{"compound": "MgZr6O12", "space_group": "R-3", "method": "r²SCAN", "fractional change in magnetic moment per fractional change in volume": 0.76, "incompressibility K [GPa]": 199}
{"compound": "monoclinic PuURbO₆", "space_group": "C2/m, no. 12", "method": "r2SCAN+U", "Pu 6d PDOS per atom integrated over occupied states": 1.5, "centre of gravity of the occupied Pu 6d states with respect to the top of the valence band [eV]": -3.39, "Pu 5f PDOS per atom integrated over occupied states": 4.6, "centre of gravity of the occupied Pu 5f states with respect to the top of the valence band [eV]": -1.81, "O 2p PDOS per atom integrated over occupied states": 4.6, "centre of gravity of the occupied O 2p states with respect to the top of the valence band [eV]": -2.45}